Simulation summary

Q: What does DFT-r2SCAN give for zinc-blende GaAs (F-43m)?
A: The crystal density is 5.28 g/cm3, the decomposition energy ΔEd (compound minus competing phases) is -454 meV atom⁻¹ and the cohesive energy per atom is 3.31 eV atom⁻¹.
In experiments on it, the density is 5.32 g/cm³ (cubic, 298 K) and the cohesive energy is 156 kcal/mol (four-coordinate structure).

Task: estimate the DFT-r2SCAN result for Ge3La6N2 (I4/mmm).
Answer: crystal density 5.97 g/cm3, decomposition energy ΔEd (compound minus competing phases) 37 meV atom⁻¹, cohesive energy per atom 5.21 eV atom⁻¹ and total density of states (TDOS) at EF 0.19 per eV per atom

Q: What does DFT-r2SCAN give for C3Ru2Ti2 (C2/m)?
A: The crystal density is 7.005 g/cm3, the mean nearest-neighbor separation is 2.058 Å, the lattice constant a is 10.04 Å, the unit cell dimension b is 3.105 Å, the unit cell dimension c is 5.251 Å and the conventional-cell β is 104.7 deg.

Task: estimate the r2SCAN+rVV10 result for ZnBeTe2 (P-4m2).
Answer: crystal density 5.43 g/cm3, decomposition energy ΔEd (compound minus competing phases) 20 meV atom⁻¹ and cohesive energy per atom 3.12 eV atom⁻¹